Calculations on CrFeNb in Imma, No. 74 with r²SCAN yield an average Cr spin magnetic moment within the atomic sphere of 1.21 μ_B and an average Fe spin magnetic moment within the atomic sphere of 2.33 μ_B.